{"compound": "monoclinic LaYTa₂O₈", "space_group": "No. 3", "method": "GGA-PBE", "energy relative to the composition-weighted average of YTaO₄ and LaTaO₄ in their P2/c forms [meV/atom]": 13.23}